LDA run on L12 Mn3Ge (Pm-3m, no. 221) (remark: other calculations of this phase find no net moment) finished: net magnetic moment = 6.50 μB per formula unit
PBEsol run on RbBiTi2O6 (P4mm, no. 99) finished: net magnetic moment = 0.00 μB per formula unit
PBE run on CoFe (Imma, no. 74) finished: net magnetic moment = 4.33 μB per formula unit
PBEsol run on CsAg2CeCl6 (R3, no. 146) (remark: another spin order may be lower) finished: net magnetic moment = 1.0 μB per formula unit
PBEsol run on Ti5MoN6 (P-62m, no. 189) (remark: another spin order may be lower) finished: net magnetic moment = 1.97 μB per formula unit
r²SCAN run on CrVF5 (C2/c, no. 15) finished: net magnetic moment = 0.00 μB per formula unit
r2SCAN+U run on CdSnVF6 (P-31c) finished: net magnetic moment = 3.00 μB per formula unit
r2SCAN+U run on RaSrMnAmO6 (F-43m, no. 216) finished: net magnetic moment = 0.00 μB per formula unit
r²SCAN run on Nd3TaO7 (C222_1, no. 20) (remark: 4f moments left out) finished: net magnetic moment = 0.00 μB per formula unit
r²SCAN run on Fe4Pd3Pt2 (Imm2, no. 44) (remark: another spin order may be lower) finished: net magnetic moment = 14.40 μB per formula unit
r²SCAN run on CsCa3Ge4 (Pmmn, no. 59) finished: net magnetic moment = 0.00 μB per formula unit
r²SCAN run on NaFeI4 (I-4, no. 82) (remark: not the ground state) finished: net magnetic moment = 5.00 μB per formula unit
r2SCAN+rVV10 run on C3Sb4 (P6/m, no. 175) finished: net magnetic moment = 0.00 μB per formula unit
r²SCAN run on magnesium chromate (R-3c, no. 167) finished: net magnetic moment = 0.00 μB per formula unit
PBE+U run on Na2Mn3InO8 (R-3m, no. 166) (remark: another spin order may be lower) finished: net magnetic moment = 10.00 μB per formula unit
r2SCAN+rVV10 run on K3BiPu2Se6 (C2/m, no. 12) finished: net magnetic moment = 0.00 μB per formula unit
r2SCAN+U run on nickel stannate (R-3, no. 148) finished: net magnetic moment = 0.00 μB per formula unit
r²SCAN run on InHf2NS2 (R-3m, no. 166) finished: net magnetic moment = 0.00 μB per formula unit
r2SCAN+rVV10 run on BaAg2U2S7 (I4/mmm, no. 139) finished: net magnetic moment = 0.00 μB per formula unit
r2SCAN+rVV10 run on CuGe6Te7 (R-3, no. 148) finished: net magnetic moment = 0.00 μB per formula unit
r²SCAN run on SrTm2UO7 (Cmcm, no. 63) (remark: 4f moments left out) finished: net magnetic moment = 0.00 μB per formula unit
r2SCAN+U run on Ba3V2O7 (I4/mmm, no. 139) finished: net magnetic moment = 0.00 μB per formula unit
r2SCAN+rVV10 run on AgCu2SbO4 (Immm, no. 71) finished: net magnetic moment = 0.00 μB per formula unit
r2SCAN+U run on BaV8O16 (P-1, no. 2) finished: net magnetic moment = 10.0 μB per formula unit
r²SCAN run on HfZn2Ge (P4/mmm, no. 123) finished: net magnetic moment = 0.00 μB per formula unit
r²SCAN run on FeCoNi (P3m1, no. 156) (remark: another spin order may be lower) finished: net magnetic moment = 5.35 μB per formula unit
r2SCAN+rVV10 run on KNbTe2 (P31m, no. 157) finished: net magnetic moment = 0.00 μB per formula unit
r²SCAN run on KLuO2 (R-3m, no. 166) finished: net magnetic moment = 0.00 μB per formula unit
r²SCAN run on Li3SbNi2O6 (C2/m) (remark: other calculations of this phase find no net moment) finished: net magnetic moment = 4.00 μB per formula unit
WC run on L12 Ni3Fe (Pm-3m, no. 221) finished: net magnetic moment = 4.74 μB per formula unit
r²SCAN run on PaOs2 (Fd-3m, no. 227) finished: net magnetic moment = 0.00 μB per formula unit
PBE run on ThHO (F-43m, no. 216) finished: net magnetic moment = 0.00 μB per formula unit